PbSi5 (space group Fmm2, No. 42), at 2 GPa | r²SCAN | longest Pb bond length in the first coordination shell 2.667 angstrom | volume change -2.641 %